Crystal  Case  Functional  Binding energy of the two layers [J/m²]
MoSSe  sheet, 2L, θ = 0°, Se-over-hollow registry  PET-OMAD-S+D3(BJ) (machine-learned potential)  0.873
Bi2S3  sheet, two stacked monolayers, same orientation, sulfur above deeper-lying sulfur  PBE+D3  0.348
PtS2  sheet, 2L, parallel orientation, S eclipsing S  PET-OMat-S+D3(BJ) (machine-learned potential)  0.255
BiSbTe3  sheet, bilayer, 180° twist, Te above subsurface Te  PBE+D3  0.331